Calculated properties

MoW2S6 (Cm) / MACE-MPA-0+D3(BJ) (machine-learned potential) / volume of the conventional unit cell: 316.9 Å³ / number of formula units Z: 2
purple plague (Al2Au) / GGA-PBE / volume of the conventional unit cell: 222.4 Å³ / number of atoms in the cell: 12
Ga2EuSe4 (Fddd) / GGA-PBEsol / volume of the conventional unit cell (Z = 32): 5647 Å³
BaMn4FeGeP2 (P4/mmm) / r²SCAN / volume of the conventional unit cell (Z = 1): 158.6 Å³
ZnSe (P42/mnm) / r²SCAN / volume of the conventional unit cell: 191.3 Å³ / number of formula units Z: 4 / volume per atom: 23.91 Å³
Ag3Ni2 (R-3m) / HSE (remark: doubtful) / volume of the conventional unit cell (hexagonal axes): 231.6 Å³ / number of atoms in the cell: 15
ordered PdGe0.25Si0.75 (Pm) / PET-MAD-S 1.6 (machine-learned potential) / volume of the conventional unit cell: 120.8 Å³ / number of atoms in the cell: 8
PdTl2Se2 (Immm) / GGA-PBEsol / volume of the conventional unit cell (Z = 2): 251.0 Å³ / volume per atom: 25.10 Å³
InTe (P6_3/mmc) / PBE+D3(BJ) / volume of the conventional unit cell (Z = 2): 119.6 Å³ / volume per atom: 29.89 Å³
C15 HfV2 (Fd-3m) / SevenNet-0 (machine-learned potential) / volume of the conventional unit cell (24 atoms): 391.8 Å³
AlGa3PAs3 (Pmm2) / GGA-PBEsol / volume of the conventional unit cell: 176.5 Å³ / number of formula units Z: 1 / volume per atom: 22.06 Å³
Al5Ba (P6/mmm) / r²SCAN / volume of the conventional unit cell (Z = 1): 130.6 Å³